Simulation summary

r2SCAN gives AuTi<sub>5</sub> (Cmmm, no. 65) a mean Bader charge on gold atoms of -2.41 e.
r2SCAN predicts that Ba3ThZr2O9 (P-3m1) has a mean Bader charge on barium atoms of 1.59 e, a mean Bader charge on thorium atoms of 2.67 e, a mean Bader charge on zirconium atoms of 2.65 e and a mean Bader charge on oxygen atoms of -1.41 e.
r2SCAN predicts that CaZn4Ge2 (P2/m) has a mean Bader charge on calcium atoms of 1.40 e, a mean Bader charge on zinc atoms of 0.07 e and a mean Bader charge on germanium atoms of -0.85 e.
r2SCAN predicts that Y2Ru3RhSi4 (P-4m2) has a mean Bader charge on yttrium atoms of 1.80 e, a mean Bader charge on ruthenium atoms of -1.15 e, a mean Bader charge on rhodium atoms of -1.17 e and a mean Bader charge on silicon atoms of 0.25 e.
r2SCAN predicts that SnRhSc<sub>2</sub> (P4/mmm, no. 123) has a mean Bader charge on scandium atoms of 1.47 e, a mean Bader charge on rhodium atoms of -1.78 e and a mean Bader charge on tin atoms of -1.16 e.
r2SCAN+rVV10 predicts that Bi<sub>4</sub>Ag<sub>2</sub>Ba<sub>3</sub> (C2/m, no. 12) has a mean Bader charge on barium atoms of 1.25 e, a mean Bader charge on silver atoms of -0.26 e and a mean Bader charge on bismuth atoms of -0.81 e.
r2SCAN gives Sr2SiO3Cl2 (I4/m) a mean Bader charge on strontium atoms of 1.66 e, a mean Bader charge on silicon atoms of 3.32 e, a mean Bader charge on oxygen atoms of -1.66 e and a mean Bader charge on chlorine atoms of -0.83 e.
r2SCAN predicts that AlGa<sub>8</sub>Ag<sub>2</sub> (C2/m, no. 12) has a mean Bader charge on silver atoms of -0.48 e, a mean Bader charge on gallium atoms of -0.03 e and a mean Bader charge on aluminum atoms of 1.22 e.
r2SCAN predicts that IrFe<sub>3</sub>Nb<sub>2</sub> (R-3m, no. 166) has a mean Bader charge on niobium atoms of 1.01 e, a mean Bader charge on iron atoms of -0.08 e and a mean Bader charge on iridium atoms of -1.78 e.
r2SCAN predicts that LaNiAuSi2 (I-4m2) has a mean Bader charge on lanthanum atoms of 1.56 e, a mean Bader charge on nickel atoms of -0.26 e, a mean Bader charge on gold atoms of -1.17 e and a mean Bader charge on silicon atoms of -0.06 e.
r2SCAN+rVV10 predicts that ordered InSb<sub>0.5</sub>As<sub>0.5</sub> (P-4m2, no. 115) has a mean Bader charge on indium atoms of 0.68 e, a mean Bader charge on antimony atoms of -0.55 e and a mean Bader charge on arsenic atoms of -0.81 e.
r2SCAN predicts that Al<sub>3</sub>Au<sub>5</sub>Sr<sub>2</sub> (Ibam, no. 72) has a mean Bader charge on strontium atoms of 1.45 e, a mean Bader charge on gold atoms of -1.56 e and a mean Bader charge on aluminum atoms of 1.63 e.
r2SCAN+rVV10 predicts that C<sub>6</sub>H<sub>8</sub>O<sub>2</sub> (C2/m, no. 12) has a mean Bader charge on carbon atoms of 0.29 e, a mean Bader charge on hydrogen atoms of 0.05 e and a mean Bader charge on oxygen atoms of -1.07 e.
r2SCAN+rVV10 gives LiH<sub>2</sub>PO<sub>2</sub> (C2/m, no. 12) a mean Bader charge on lithium atoms of 0.90 e, a mean Bader charge on hydrogen atoms of -0.58 e, a mean Bader charge on phosphorus atoms of 3.45 e and a mean Bader charge on oxygen atoms of -1.59 e.
r2SCAN predicts that InKP<sub>2</sub>S<sub>7</sub> (C2, no. 5) has a mean Bader charge on potassium atoms of 0.89 e, a mean Bader charge on indium atoms of 1.47 e, a mean Bader charge on phosphorus atoms of 1.61 e and a mean Bader charge on sulfur atoms of -0.80 e.
r2SCAN gives Y2PdAu3Ga4 (P-4m2) a mean Bader charge on yttrium atoms of 1.81 e, a mean Bader charge on palladium atoms of -0.73 e, a mean Bader charge on gold atoms of -1.35 e and a mean Bader charge on gallium atoms of 0.29 e.
r2SCAN predicts that YSc5In2 (Pbam) has a mean Bader charge on yttrium atoms of 0.99 e and a mean Bader charge on indium atoms of -2.40 e.
r2SCAN gives Ti<sub>3</sub>RhS<sub>6</sub> (R-3, no. 148) a mean Bader charge on rhodium atoms of 0.50 e, a mean Bader charge on titanium atoms of 1.74 e and a mean Bader charge on sulfur atoms of -0.96 e.
r2SCAN predicts that WMo4Si3 (I4/mcm) has a mean Bader charge on tungsten atoms of 0.14 e, a mean Bader charge on molybdenum atoms of 0.36 e and a mean Bader charge on silicon atoms of -0.53 e.
r2SCAN predicts that PdCoLa<sub>2</sub>N (P4/mmm, no. 123) has a mean Bader charge on lanthanum atoms of 1.49 e, a mean Bader charge on cobalt atoms of 0.01 e, a mean Bader charge on palladium atoms of -1.39 e and a mean Bader charge on nitrogen atoms of -1.61 e.
r2SCAN predicts that Zn<sub>17</sub>CaBa (R3m, no. 160) has a mean Bader charge on barium atoms of 1.07 e, a mean Bader charge on calcium atoms of 1.38 e and a mean Bader charge on zinc atoms of -0.14 e.
r2SCAN gives Ag5ZnGa6 (C2/m) a mean Bader charge on silver atoms of -0.18 e, a mean Bader charge on zinc atoms of 0.17 e and a mean Bader charge on gallium atoms of 0.12 e.
r2SCAN predicts that Y<sub>6</sub>As<sub>5</sub>P (C2/m, no. 12) has a mean Bader charge on yttrium atoms of 1.84 e, a mean Bader charge on arsenic atoms of -1.82 e and a mean Bader charge on phosphorus atoms of -1.90 e.
r2SCAN gives SrAgAuZn (R3m) a mean Bader charge on strontium atoms of 1.42 e, a mean Bader charge on silver atoms of -0.54 e, a mean Bader charge on gold atoms of -1.08 e and a mean Bader charge on zinc atoms of 0.21 e.